| crystal | space group | functional | result |
|---|---|---|---|
| monoclinic Cr₅Mn | C2/m | r2SCAN | orbital-resolved DOS at EF for Cr 3d (eV⁻¹ per Cr atom) 0.46; orbital-resolved DOS at EF for Mn 3d (eV⁻¹ per Mn atom) 0.51 |
| tetragonal VFeNi₆ | P4/mmm | r2SCAN | orbital-resolved DOS at EF for V 3d (eV⁻¹ per V atom) 0.73; orbital-resolved DOS at EF for Fe 3d (eV⁻¹ per Fe atom) 0.34; orbital-resolved DOS at EF for Ni 3d (eV⁻¹ per Ni atom) 0.25 |
| orthorhombic TiCuGe | Pnma | r2SCAN | orbital-resolved DOS at EF for Ti 3d (eV⁻¹ per Ti atom) 1.40; orbital-resolved DOS at EF for Cu 3d (eV⁻¹ per Cu atom) 0.13; orbital-resolved DOS at EF for Ge 4s (eV⁻¹ per Ge atom) 0.007; orbital-resolved DOS at EF for Ge 4p (eV⁻¹ per Ge atom) 0.11 |
| cubic VMnRuZn | F-43m | r2SCAN | orbital-resolved DOS at EF for V 3d (eV⁻¹ per V atom) 0.67; orbital-resolved DOS at EF for Mn 3d (eV⁻¹ per Mn atom) 1.01; orbital-resolved DOS at EF for Ru 4d (eV⁻¹ per Ru atom) 0.70; orbital-resolved DOS at EF for Zn 3d (eV⁻¹ per Zn atom) 0.021 |
| orthorhombic Pd₈Ga₂Sn | Immm | r2SCAN | orbital-resolved DOS at EF for Pd 4d (eV⁻¹ per Pd atom) 0.23; orbital-resolved DOS at EF for Ga 4s (eV⁻¹ per Ga atom) 0.073; orbital-resolved DOS at EF for Ga 4p (eV⁻¹ per Ga atom) 0.32; orbital-resolved DOS at EF for Sn 5s (eV⁻¹ per Sn atom) 0.092; orbital-resolved DOS at EF for Sn 5p (eV⁻¹ per Sn atom) 0.32 |
| Y2CuSn | P21/m | r2SCAN | orbital-resolved DOS at EF for Y 4d (eV⁻¹ per Y atom) 0.69; orbital-resolved DOS at EF for Cu 3d (eV⁻¹ per Cu atom) 0.073; orbital-resolved DOS at EF for Sn 5s (eV⁻¹ per Sn atom) 0.009; orbital-resolved DOS at EF for Sn 5p (eV⁻¹ per Sn atom) 0.13 |
| monoclinic Au₂Zn₈In | C2/m | r2SCAN | orbital-resolved DOS at EF for Au 5d (eV⁻¹ per Au atom) 0.048; orbital-resolved DOS at EF for Zn 3d (eV⁻¹ per Zn atom) 0.005; orbital-resolved DOS at EF for In 5s (eV⁻¹ per In atom) 0.10; orbital-resolved DOS at EF for In 5p (eV⁻¹ per In atom) 0.32 |
| orthorhombic ordered CaGa₀.₇₅Al₀.₂₅ | Pmm2 | r2SCAN | orbital-resolved DOS at EF for Ca 3d (eV⁻¹ per Ca atom) 0.33; orbital-resolved DOS at EF for Ga 4s (eV⁻¹ per Ga atom) 0.019; orbital-resolved DOS at EF for Ga 4p (eV⁻¹ per Ga atom) 0.49; orbital-resolved DOS at EF for Al 3p (eV⁻¹ per Al atom) 0.49 |